Calculated properties

crystal & space group & method & result \\
\hline
NiCu2Si & I-4m2 & r2SCAN meta-GGA & unit cell volume 89.07 Å³; number of formula units Z 2; volume per atom 11.13 Å³ \\
cubic perovskite BaMnO$_{3}$ & - & r2SCAN meta-GGA & unit cell volume 59.25 Å³; number of atoms in the cell 5 \\
CaSb$_{2}$S$_{4}$ & C2/m & r²SCAN+rVV10 & unit cell volume (Z = 2) 397.6 Å³; volume per atom 28.40 Å³ \\
Ag$_{3}$BO$_{3}$ & P6$_{3}$/mmc & r²SCAN+rVV10 & unit cell volume 190.1 Å³; number of atoms in the cell 14 \\